We ran r2SCAN on Ir2Sn3 in P63/mmc and found that its colour CIELAB (L*) is 74, its colour CIELAB (a*) is 3, its colour CIELAB (b*) is 0.00 and its colour CIELAB (C*) is 3.
When Nb5Ga2Sb in I4/mcm is calculated with r2SCAN, the colour CIELAB (L*) is 76, the colour CIELAB (a*) is 0.00, the colour CIELAB (b*) is 1 and the colour CIELAB (C*) is 1.